Simulation summary

Crystal & Symmetry & Case & Method & Remark & Static ε_r & experimental value \\
\hline
orthorhombic Al4NP2As & Pmm2, No. 25 & uniaxial strain ε = +1% along [001] & r2SCAN & doubtful & 11 & - \\
cubic BaSr3Sc2Ta2O12 & Pn-3, No. 201 & - & r2SCAN & - & 48 & - \\
cubic Si3As4 & P-43m, No. 215 & - & r2SCAN & - & 14 & - \\
monoclinic Sr2Mn(BO3)2 & C2/m, No. 12 & - & r²SCAN+U and HSE06 & - & 11 & - \\
orthorhombic VP2O7 & Fdd2, No. 43 & - & r²SCAN+U and HSE06 & - & 5 & - \\
Na5BiF8 & C2/m & - & r2SCAN & - & 6 & - \\
tetragonal Cs2SnClBr5 & I4mm, No. 107 & - & PBEsol & - & 7 & - \\
La2Ti3O9 & P-1 & - & r2SCAN & - & 27 & La0.6667TiO3 (alloy, perovskite): static permittivity = 130 (ceramic, at 1 MHz, approximate value) \\
tetragonal beryllium selenide & P4_2/mnm, No. 136 & - & r2SCAN & - & 7 & - \\
Ga2Sc2AlN5 & R3m & at 12 GPa & r2SCAN & - & 35 & - \\
cubic TiMnRhSi & F-43m, No. 216 & - & r2SCAN & - & 53 & - \\
CdZnSnO4 & Pmma & - & PBEsol & doubtful & 14 & - \\
monoclinic caesium diuranate & C2/m, No. 12 & - & r2SCAN & - & 13 & - \\
monoclinic GaAlBAs3 & Cm, No. 8 & - & PBEsol & doubtful & 13 & - \\
rhombohedral CaMgTe2 & R-3m, No. 166 & - & r²SCAN and r²SCAN+rVV10 & - & 15 & - \\
cubic BaRaCaSO6 & F-43m, No. 216 & - & r2SCAN & - & 17 & - \\
baddeleyite-type titanium(IV) oxide & P2_1/c, No. 14 & shear strain of +4.5% between the [100] and [010] directions & r2SCAN & - & 26 & unstrained TiO2 (phase not stated): static permittivity = 85 (ceramic, 298 K) \\
tetragonal BaRaTe6 & P-4, No. 81 & - & PBEsol & doubtful & 53 & - \\
Cs2GeF2Cl4 & I4/mmm & at 4 GPa & r²SCAN+D3(BJ) & - & 5 & - \\
monoclinic Rb2Hg2PdCl8 & C2/m, No. 12 & - & r²SCAN and r²SCAN+rVV10 & - & 8 & - \\
tetragonal NaBaSF & P4/nmm, No. 129 & uniaxial strain ε = +3.6% along [001] & PBEsol & - & 12 & - \\
triclinic NaSr2InI2Br4 & P1, No. 1 & at 0.5 GPa & r2SCAN & - & 9 & - \\
ScTaO4 & C2/c & on the lattice of LuTaO4 & r2SCAN & - & 39 & - \\
orthorhombic YNbRh2Bi2 & Pmn2_1, No. 31 & - & r2SCAN & - & 26 & - \\